Calculated properties

Q: What does r2SCAN + SOC give for In<sub>2</sub>S<sub>3</sub>Si [#2] (remark: The undoped crystal's own electrons and holes change the coefficient by 10 μV/K or more up to 10¹⁸ per cm³ at 900 K, and the second set's often at heavier doping and lower temperature too. Those values hang on the gap, and on giving electrons and holes the same relaxation time. r2SCAN usually makes a gap too narrow. HSE06 gives these bands a gap of 1.02 eV)?
A: The undoped electrical conductivity over relaxation time at 600 K is 0.0031 ×10¹⁸ per Ω m s and the undoped electrical conductivity over relaxation time at 900 K is 0.071 ×10¹⁸ per Ω m s.

Q: What does r2SCAN + SOC give for I<sub>3</sub>NbO [#5] (remark: The undoped crystal's own electrons and holes change the coefficient by 10 μV/K or more up to 10¹⁹ per cm³ at 900 K, and the second set's often at heavier doping and lower temperature too. Those values hang on the gap, and on giving electrons and holes the same relaxation time. r2SCAN usually makes a gap too narrow. HSE06 gives these bands a gap of 1.42 eV)?
A: The undoped electrical conductivity over relaxation time at 600 K is 0.0020 ×10¹⁸ per Ω m s and the undoped electrical conductivity over relaxation time at 900 K is 0.058 ×10¹⁸ per Ω m s.

Q: What does r2SCAN + SOC give for Li<sub>2</sub>NbO<sub>3</sub> [#12] (remark: The undoped crystal's own electrons and holes change the coefficient by 10 μV/K or more up to 10¹⁸ per cm³ at 600 K and up to 10¹⁹ at 900 K, and the second set's often at heavier doping and lower temperature too. Those values hang on the gap, and on giving electrons and holes the same relaxation time. r2SCAN usually makes a gap too narrow. HSE06 gives these bands a gap of 1.64 eV)?
A: The undoped electrical conductivity over relaxation time at 600 K is 0.0053 ×10¹⁸ per Ω m s and the undoped electrical conductivity over relaxation time at 900 K is 0.11 ×10¹⁸ per Ω m s.

Task: estimate the r2SCAN + SOC result for MoTe<sub>2</sub> [#187] (remark: The undoped crystal's own electrons and holes change the coefficient by 10 μV/K or more up to 10¹⁹ per cm³ at 900 K, and the second set's often at heavier doping and lower temperature too. Those values hang on the gap, and on giving electrons and holes the same relaxation time. r2SCAN usually makes a gap too narrow. HSE06 gives these bands a gap of 1.25 eV).
Answer: undoped electrical conductivity over relaxation time at 600 K 0.00081 ×10¹⁸ per Ω m s and undoped electrical conductivity over relaxation time at 900 K 0.035 ×10¹⁸ per Ω m s

Task: estimate the HSE06 + SOC result for AuCaScSe<sub>3</sub> [#11].
Answer: electrical conductivity per relaxation time σ/τ of the undoped material in its most conductive direction at room temperature 0.084 ×10¹⁸ per Ω m s, electrical conductivity per relaxation time σ/τ of the undoped material in its most conductive direction at 600 K 1.2 ×10¹⁸ per Ω m s, electrical conductivity per relaxation time σ/τ of the undoped material in its most conductive direction at 900 K 3.5 ×10¹⁸ per Ω m s, undoped σ/τ along the second-best conducting axis at room temperature 0.033 ×10¹⁸ per Ω m s, undoped σ/τ along the second-best conducting axis at 600 K 0.58 ×10¹⁸ per Ω m s and undoped σ/τ along the second-best conducting axis at 900 K 1.9 ×10¹⁸ per Ω m s

Q: What does HSE06 + SOC give for Ga<sub>3</sub>Ru [#136]?
A: The undoped electrical conductivity over relaxation time at 600 K is 0.0037 ×10¹⁸ per Ω m s and the undoped electrical conductivity over relaxation time at 900 K is 0.092 ×10¹⁸ per Ω m s.

Q: What does r2SCAN + SOC give for Ir4Si5 [P21/m] (remark: The undoped crystal's own electrons and holes change the coefficient by 10 μV/K or more up to 10²¹ per cm³ at 300 K, up to 10²¹ at 600 K and up to 10²¹ at 900 K, and the second set's often at heavier doping and lower temperature too. Those values, of which some even have their sign reversed, hang on the overlap, and on giving electrons and holes the same relaxation time. HSE06 gives these bands no gap)?
A: The undoped electrical conductivity over relaxation time at room temperature is 240 ×10¹⁸ per Ω m s, the undoped electrical conductivity over relaxation time at 600 K is 240 ×10¹⁸ per Ω m s and the undoped electrical conductivity over relaxation time at 900 K is 240 ×10¹⁸ per Ω m s.

Q: What does r2SCAN + SOC give for Ag<sub>3</sub>F<sub>7</sub>Ge [#8] (remark: The undoped crystal's own electrons and holes change the coefficient by 10 μV/K or more up to 10¹⁹ per cm³ at 900 K, and the second set's often at heavier doping and lower temperature too. Those values hang on the gap, and on giving electrons and holes the same relaxation time. r2SCAN usually makes a gap too narrow. HSE06 gives these bands a gap of 2.51 eV; The holes are so heavy that they may hop rather than move in bands, which the calculation assumes)?
A: The electrical conductivity per relaxation time σ/τ of the undoped material in its most conductive direction at 900 K is 0.010 ×10¹⁸ per Ω m s, the undoped σ/τ along the second-best conducting axis at 900 K is 0.0093 ×10¹⁸ per Ω m s and the σ<sub>3</sub>/τ (undoped, 900 K) is 0.0086 ×10¹⁸ per Ω m s.

Q: What does r2SCAN + SOC give for BaCu<sub>2</sub>O<sub>4</sub> [#88] (remark: The undoped crystal's own electrons and holes change the coefficient by 10 μV/K or more up to 10¹⁸ per cm³ at 600 K and up to 10²⁰ at 900 K, and the second set's often at heavier doping and lower temperature too. Those values hang on the gap, and on giving electrons and holes the same relaxation time. r2SCAN usually makes a gap too narrow. HSE06 gives these bands a gap of 2.22 eV; The holes are so heavy that they may hop rather than move in bands, which the calculation assumes)?
A: The undoped electrical conductivity over relaxation time at 600 K is 0.0014 ×10¹⁸ per Ω m s and the undoped electrical conductivity over relaxation time at 900 K is 0.049 ×10¹⁸ per Ω m s.

Task: estimate the r2SCAN + SOC result for BiSbTe3 [R3m] (remark: The undoped crystal's own electrons and holes change the coefficient by 10 μV/K or more up to 10¹⁹ per cm³ at 300 K, up to 10²⁰ at 600 K and up to 10²⁰ at 900 K, and the second set's often at heavier doping and lower temperature too. Those values hang on the gap, and on giving electrons and holes the same relaxation time. r2SCAN usually makes a gap too narrow. HSE06 gives these bands a gap of 0.06 eV).
Answer: σ<sub>a</sub>/τ (undoped, 300 K) 1.2 ×10¹⁸ per Ω m s, σ<sub>a</sub>/τ (undoped, 600 K) 5.2 ×10¹⁸ per Ω m s, σ<sub>a</sub>/τ (undoped, 900 K) 11 ×10¹⁸ per Ω m s, undoped electrical conductivity over relaxation time along the c axis at room temperature 0.37 ×10¹⁸ per Ω m s, undoped electrical conductivity over relaxation time along the c axis at 600 K 1.6 ×10¹⁸ per Ω m s and undoped electrical conductivity over relaxation time along the c axis at 900 K 3.5 ×10¹⁸ per Ω m s

Q: What does r2SCAN + SOC give for AsBi<sub>3</sub>S<sub>6</sub> [#11] (remark: The undoped crystal's own electrons and holes change the coefficient by 10 μV/K or more up to 10¹⁸ per cm³ at 600 K and up to 10²⁰ at 900 K, and the second set's often at heavier doping and lower temperature too. Those values, of which some even have their sign reversed, hang on the gap, and on giving electrons and holes the same relaxation time. r2SCAN usually makes a gap too narrow. HSE06 gives these bands a gap of 0.95 eV)?
A: The electrical conductivity per relaxation time σ/τ of the undoped material in its most conductive direction at 600 K is 0.067 ×10¹⁸ per Ω m s, the electrical conductivity per relaxation time σ/τ of the undoped material in its most conductive direction at 900 K is 0.75 ×10¹⁸ per Ω m s, the undoped σ/τ along the second-best conducting axis at 600 K is 0.010 ×10¹⁸ per Ω m s, the undoped σ/τ along the second-best conducting axis at 900 K is 0.097 ×10¹⁸ per Ω m s, the σ<sub>3</sub>/τ (undoped, 600 K) is 0.0078 ×10¹⁸ per Ω m s and the σ<sub>3</sub>/τ (undoped, 900 K) is 0.069 ×10¹⁸ per Ω m s.

Q: What does HSE06 + SOC give for MoSSe [#164]?
A: The undoped electrical conductivity over relaxation time at 600 K is 4.6e-05 ×10¹⁸ per Ω m s and the undoped electrical conductivity over relaxation time at 900 K is 0.0048 ×10¹⁸ per Ω m s.

Q: What does HSE06 + SOC give for BaSi<sub>2</sub> [#212]?
A: The undoped electrical conductivity over relaxation time at room temperature is 0.0053 ×10¹⁸ per Ω m s, the undoped electrical conductivity over relaxation time at 600 K is 0.48 ×10¹⁸ per Ω m s and the undoped electrical conductivity over relaxation time at 900 K is 2.6 ×10¹⁸ per Ω m s.

Q: What does HSE06 + SOC give for AsGeTe<sub>3</sub> [#162]?
A: The undoped electrical conductivity over relaxation time at room temperature is 8.6e-05 ×10¹⁸ per Ω m s, the undoped electrical conductivity over relaxation time at 600 K is 0.037 ×10¹⁸ per Ω m s and the undoped electrical conductivity over relaxation time at 900 K is 0.35 ×10¹⁸ per Ω m s.

Q: What does r2SCAN + SOC give for La<sub>3</sub>O<sub>3</sub>Sb [#12] (remark: The undoped crystal's own electrons and holes change the coefficient by 10 μV/K or more up to 10¹⁸ per cm³ at 900 K, and the second set's often at heavier doping and lower temperature too. Those values hang on the gap, and on giving electrons and holes the same relaxation time. r2SCAN usually makes a gap too narrow. HSE06 gives these bands a gap of 1.26 eV)?
A: The undoped electrical conductivity over relaxation time at 600 K is 0.0015 ×10¹⁸ per Ω m s and the undoped electrical conductivity over relaxation time at 900 K is 0.062 ×10¹⁸ per Ω m s.

Task: estimate the r2SCAN + SOC result for K2Pb2O3 [I213].
Answer: undoped electrical conductivity over relaxation time at 900 K 0.00058 ×10¹⁸ per Ω m s